Computed values

- orthorhombic Hf₂Sn₂Se₅S (space group Pmn2₁): HSE06+D3 conventional cell volume 495.6 Å³, number of formula units Z 2